First-principles data

Within r2SCAN, VAu5 (space group Cmmm) is found to have a formation energy of -0.05 eV/atom.

Lu₂Mn₂O₇ (space group Fd3̄m, cubic) was studied in r²SCAN+U, where its formation energy equals -2.89 eV/atom.

C16H21BrO (space group P21) was studied in r²SCAN+rVV10, where its formation energy equals -0.10 eV/atom.

Cs₂KTlF₆ (space group C2/m, monoclinic) was studied in r2SCAN, where its formation energy equals -2.69 eV/atom.

Within r²SCAN+rVV10, YAtCl₂ (space group C2/m, monoclinic) is found to have a formation energy of -2.22 eV/atom.

Pt₂GaSn (space group P2₁/m, monoclinic) was studied in r2SCAN, where its formation energy equals -0.65 eV/atom.

ScTeSe (space group Cm) was studied in r2SCAN, where its formation energy equals -1.31 eV/atom.

CuSbTeO₆ (space group P3̄1c, trigonal) was studied in r²SCAN+U, where its formation energy equals -1.16 eV/atom.

Li₂CaPuF₈ (space group I4̄, tetragonal) was studied in r2SCAN, where its formation energy equals -3.77 eV/atom.

CaZn₉In₂ (space group R3̄m, rhombohedral) was studied in r2SCAN, where its formation energy equals -0.11 eV/atom.

Within r2SCAN, ZrFe₄Si₂ (space group P4₂/mnm, tetragonal) (NSP calculation) is found to have a formation energy of -0.17 eV/atom.

Within r2SCAN, Hf₂VSi₂ (space group P4/mbm, tetragonal) is found to have a formation energy of -0.78 eV/atom.

Within r2SCAN, LiYMgMoO6 (space group P21) is found to have a formation energy of -2.83 eV/atom.

Within r2SCAN, NpHS (space group P6̄m2, hexagonal) is found to have a formation energy of -1.57 eV/atom.

CsCl-type TmAu was studied in r²SCAN0, where its formation energy equals -0.95 eV/atom.

N₂H₉InP₂O₈ (space group Fdd2, orthorhombic) was studied in r2SCAN, where its formation energy equals -1.40 eV/atom.